Zr4TiAg [P4/mmm]; r²SCAN; d(log moment)/d(log volume) 1.13; B 97.7 GPa
cubic perovskite CsEuF3; r²SCAN; d(log moment)/d(log volume) 0.01; B 45.9 GPa
V10Mo [C2/m]; r²SCAN; d(log moment)/d(log volume) 11.2
YFe3 [R-3m]; r²SCAN; d(log moment)/d(log volume) 0.75; B 106 GPa
HfFeB4 [Cmmm]; r²SCAN; d(log moment)/d(log volume) 10.9; B 226 GPa
Zr6Ir7Al16 [Fm-3m]; r²SCAN; d(log moment)/d(log volume) -0.74; B 169 GPa
MnFe6Ga6 [Immm]; r²SCAN; d(log moment)/d(log volume) 0.78; B 127 GPa
CrTi2Te4 [C2/m]; r²SCAN; d(log moment)/d(log volume) 0.26; B 51.6 GPa
CsCl-type YbIr; r²SCAN; d(log moment)/d(log volume) -0.27; B 135 GPa
CoMn2N2 [I4/mmm]; r²SCAN; d(log moment)/d(log volume) 1.02; B 144 GPa
Mn6NiPt [P4/mmm]; r²SCAN; d(log moment)/d(log volume) 0.62; B 118 GPa
Mn2CoInC [P4/mmm]; r²SCAN; d(log moment)/d(log volume) 0.68; B 147 GPa
Gd2Te4O11 [C2/c]; r²SCAN; d(log moment)/d(log volume) 0.01; B 53.2 GPa
cubic trivanadium silicide; r²SCAN; d(log moment)/d(log volume) -0.72; B 205 GPa; vs measured: bulk modulus 176.37 GPa (298 K, adiabatic)
Cu3Nb2O8 [P-1]; r²SCAN; d(log moment)/d(log volume) 0.13; B 97.4 GPa
Ca2CoPdO5 [Cmc21]; r²SCAN+U; d(log moment)/d(log volume) 0.15; B 104 GPa
Cr2Pt9Ga [P4/mmm]; r²SCAN; d(log moment)/d(log volume) 0.92; B 239 GPa
Sc6MgCo2 [Immm]; r²SCAN; d(log moment)/d(log volume) 24.6; B 66.1 GPa
GdMoC2 [Pnma]; r²SCAN; d(log moment)/d(log volume) 0.03; B 197 GPa
GdCuSi [P63/mmc]; r²SCAN; d(log moment)/d(log volume) 0.30; B 86.7 GPa
La9AlSn2 [P4/mmm]; r²SCAN; d(log moment)/d(log volume) 10.1; B 42.0 GPa
Gd2MgGe2 [P4/mbm]; r²SCAN; d(log moment)/d(log volume) 0.04; B 74.4 GPa
Ca3Cr3N5 [P-1]; r²SCAN; d(log moment)/d(log volume) 1.11; B 111 GPa
BaSr3In2 [Pmc21]; r²SCAN; d(log moment)/d(log volume) 0.83; B 18.8 GPa
VNi4Ga3 [P4/mmm]; r²SCAN; d(log moment)/d(log volume) 1.82; B 180 GPa
BaLa3(BO3)4 [R32]; r²SCAN; d(log moment)/d(log volume) 0.17; B 89.4 GPa
SrCa2GeN [P4/mmm]; r²SCAN; d(log moment)/d(log volume) 1.56; B 54.8 GPa
VNi4Al3 [P4/mmm]; r²SCAN; d(log moment)/d(log volume) 10.2; B 181 GPa
Ti3Cu4Al2 [P-3m1]; r²SCAN; d(log moment)/d(log volume) 0.61; B 139 GPa
MnPdPtGa [I-4m2]; r²SCAN; d(log moment)/d(log volume) 0.36; B 169 GPa
FeRh3 [I4/mmm]; r²SCAN; d(log moment)/d(log volume) 0.68; B 241 GPa
VPd4Cu [Pmmm]; r²SCAN; d(log moment)/d(log volume) 2.56; B 176 GPa